Compound, Space group, Theory, Result
InZnHgAgSeS3, "P1, No. 1", DFT-r2SCAN, calculated E_g 0.68 eV
C8H18Cd2Cl4N2O6, "P21/c, No. 14", DFT-r2SCAN, non-SOC r2SCAN band gap 4.93 eV